DFT results

Crystal & Space group & Functional & Result \\
\hline
RbVMoBr$_{6}$ & P3m1, No. 156 & r2SCAN+U+rVV10 & unit cell volume (9 atoms) 299.9 Å³ \\
C2H4K2N8O2 & P21/c & r2SCAN+rVV10 & unit cell volume (36 atoms) 409.3 Å³; volume per atom 11.37 Å³ \\
antiferrodistortive strontium titanate & - & SevenNet-l3i5+D3(BJ) (machine-learned potential) & unit cell volume 239.9 Å³; number of formula units Z 4; volume per atom 11.99 Å³ \\
GaAl6P3As4 & C2/m & SCAN+rVV10 & unit cell volume (Z = 2) 482.9 Å³ \\
Ho$_{3}$Pt$_{3}$PbGe$_{2}$ & P-62m, No. 189 & PBE & unit cell volume 187.9 Å³; number of atoms in the cell 9 \\
MgTa2Se6 & Imm2 & r2SCAN-L & unit cell volume (Z = 2) 452.4 Å³ \\
Hf2TiZr6Ag3 & Cmmm & mBEEF & unit cell volume (24 atoms) 495.0 Å³ \\
Y$_{2}$Pd$_{3}$ZnSi$_{4}$ & P-4m2, No. 115 & PBEsol & unit cell volume (10 atoms) 167.3 Å³; volume per atom 16.73 Å³ \\
W$_{3}$Ag & P2/m, No. 10 & PET-OMAD-S (machine-learned potential) & unit cell volume 127.0 Å³; number of atoms in the cell 8 \\
HfZrSe$_{2}$Te$_{2}$ & P-3m1, No. 164 & HSE06+D3(BJ) & unit cell volume (6 atoms) 154.8 Å³; volume per atom 25.80 Å³ \\
MgCdZn$_{2}$Te$_{4}$ & R3m, No. 160 & r2SCAN+rVV10 & unit cell volume (hexagonal axes, 24 atoms) 749.0 Å³ \\
Pb$_{4}$CdS$_{4}$Te & I4/m, No. 87 & HSE06 & unit cell volume (Z = 2) 542.6 Å³; volume per atom 27.13 Å³ \\